With r2SCAN meta-GGA, we obtain for interfacial Cu_i in GaAs/Ge(001) (0.78×10¹⁴ per cm²) (remark: another sort of site lies lower) a ΔE_seg (bulk Ge → interface) of -0.11 eV and an interfacial segregation energy relative to bulk GaAs of -0.33 eV.
Calculations on C substituting for Ge or Si at the C49-TiSi2(010)/Si0.5Ge0.5(001) interface (1.62×10¹⁴ per cm²) with HSE06 hybrid DFT (remark: another sort of site lies lower; a lone dopant may differ; an idealized interface; the same calculation in r2SCAN failed its lab check) yield an interfacial segregation energy relative to bulk Si0.5Ge0.5 of -0.75 eV, an impurity segregation energy at the interface with respect to the C49-TiSi2 bulk of -0.80 eV, a partition energy between C49-TiSi2 and Si0.5Ge0.5 (E in C49-TiSi2 minus E in Si0.5Ge0.5) of 0.05 eV and an electron Schottky barrier height shift, doped minus undoped of -0.02 eV.
With r2SCAN meta-GGA, we obtain for germanium impurity on the gallium site at the ErAs(001)-on-GaAs(001) interface, arsenic-terminated (1.56×10¹⁴ per cm²) (remark: the reference site may not be converged; a lone dopant may differ; an idealized interface; this method failed its lab check on Si and Ge) an interfacial segregation energy relative to bulk GaAs of -1.00 eV.
With r2SCAN meta-GGA, we obtain for P in place of Si at the interface of Mo(110) on 4H-SiC(0001) (0.61×10¹⁴ per cm²) (remark: the reference site may not be converged; an idealized interface; this method failed its lab check on Si and Ge) a segregation energy referenced to the 4H-SiC interior (negative favours the interface) of -1.56 eV.
Calculations on P substituting for Ge or Si at the Ge/Si(110) heterointerface (1.59×10¹⁴ per cm²) with r2SCAN meta-GGA yield a ΔE_seg (bulk Si → interface) of 0.03 eV, a ΔE_seg (bulk Ge → interface) of -0.07 eV and an E(impurity in Ge) − E(impurity in Si) of 0.10 eV.
Calculations on B-doped Er3Si5(11-21)/Si(001) interface (B on Si site) (1.69×10¹⁴ per cm²) with HSE06 hybrid DFT (remark: another sort of site lies lower; a lone dopant may differ; an idealized interface; the same calculation in r2SCAN failed its lab check) yield a ΔE_seg (bulk Si → interface) of -0.87 eV, an interfacial segregation energy relative to bulk Er3Si5 of -0.03 eV and a partitioning energy (bulk Er3Si5 minus bulk Si) of -0.83 eV.
With r2SCAN meta-GGA, we obtain for Si(111)/TiN(111) heterointerface with Ge atoms occupying Si sites (1.95×10¹⁴ per cm²) (remark: an idealized interface; this method failed its lab check) a ΔE_seg (bulk Si → interface) of -0.03 eV and an electron Schottky barrier height shift, doped minus undoped of -0.01 eV.
Calculations on B in place of Si at the interface of C54-TiSi2(111) on Si(001) (1.12×10¹⁴ per cm²) with HSE06 hybrid DFT (remark: another sort of site lies lower; the reference site may not be converged; a lone dopant may differ; an idealized interface; the same calculation in r2SCAN failed its lab check) yield a ΔE_seg (bulk Si → interface) of -1.42 eV, a dopant segregation energy, C54 TiSi2 bulk to interface of -1.99 eV and a dopant partitioning energy, C54-TiSi2 relative to Si of 0.58 eV.
Calculations on silver contact on GaAs, Ag(110)/GaAs(110), with oxygen on the arsenic site at the interface (2.2×10¹⁴ per cm²) with r2SCAN meta-GGA (remark: an idealized interface; this method failed its lab check on Si and Ge) yield an interfacial segregation energy relative to bulk GaAs of -1.36 eV and an electron Schottky barrier height shift, doped minus undoped of -0.08 eV.
Calculations on Sb incorporated on the As sublattice at the In0.5Al0.5As-on-In0.5Ga0.5As(001) interface (0.72×10¹⁴ per cm²) with r2SCAN meta-GGA yield an interfacial segregation energy relative to bulk In0.5Ga0.5As of 0.00 eV, an interfacial segregation energy relative to bulk In0.5Al0.5As of -0.14 eV and a change in the band discontinuities ΔEv and ΔEc (In0.5Al0.5As minus In0.5Ga0.5As) of 0.00 eV.
With r2SCAN meta-GGA, we obtain for Si incorporated on Ga or In sites at the In0.5Ga0.5As/InP(001) heterojunction interface (1.43×10¹⁴ per cm²) (remark: another sort of site lies lower) an interfacial segregation energy relative to bulk In0.5Ga0.5As of 0.03 eV.
With HSE06 hybrid DFT, we obtain for tellurium occupying the germanium site at the interface of GaAs grown on (001)-oriented germanium (1.55×10¹⁴ per cm²) a ΔE_seg (bulk Ge → interface) of -0.29 eV.